First-principles data

According to LDA, HfTa2Se4 (space group #12) has a density of states within about 0.2 eV of the Fermi level of 0.593 states/eV per atom.

According to r2SCAN, AlTi3S6 (space group #2) has a field gradient Vzz (Al) of -0.57 ×10²¹ V/m², a field gradient's asymmetry (Al) of 1, a quadrupole coupling size (Al) of 2.02 MHz and a highest NQR line (Al) of 0.536 MHz.

According to r2SCAN+rVV10, C10H10CuN2O4 (space group P-1) has a field gradient Vzz (Cu) of -16.8 ×10²¹ V/m², a field gradient's asymmetry (Cu) of 0.04, a quadrupole coupling size (Cu) of 89.6 MHz and a highest NQR line (Cu) of 44.8 MHz.

At the r2SCAN+rVV10 level, the (102) surface of MgZnAs2 (space group P21/c) (remark: about 0.7 eV less on a face of like energy) shows a surface semilocal electron affinity of 4.36 eV and a surface semilocal ionisation energy of 5.08 eV.

At the r2SCAN+SOC level, free holes in Rb3(B12H12)Br (space group #166) shows a Seebeck coefficient at 300 K (doping 1e+18 per cm³) of 711 μV/K, a Seebeck coefficient at 300 K (doping 1e+19 per cm³) of 513 μV/K, a Seebeck coefficient at 300 K (doping 1e+20 per cm³) of 316 μV/K and a Seebeck coefficient at 300 K (doping 1e+21 per cm³) of 124 μV/K.

At the r2SCAN level, SrAgAl3 (space group Cmcm) shows a states at the Fermi level per eV per atom of its element (Sr 4d) of 0.40, a states at the Fermi level per eV per atom of its element (Ag 4d) of 0.052 and a states at the Fermi level per eV per atom of its element (Al 3p) of 0.33.

At the r2SCAN level, La6PdAg (space group #139) shows a reflectance (450 nm) of 61 %, a reflectance (550 nm) of 60 %, a reflectance (633 nm) of 61 % and a reflectance (650 nm) of 62 %.

According to r2SCAN+rVV10, C18H6Mn3O12 (space group #14) has an electrons per atom (filled shells, Mn 3d) of 5.2, a band centre from the valence band top (filled shells, Mn 3d) of -2.35 eV, an electrons per atom (filled shells, H 1s) of 0.7, a band centre from the valence band top (filled shells, H 1s) of -6.89 eV, an electrons per atom (filled shells, C 2p) of 2.3 and a band centre from the valence band top (filled shells, C 2p) of -6.29 eV.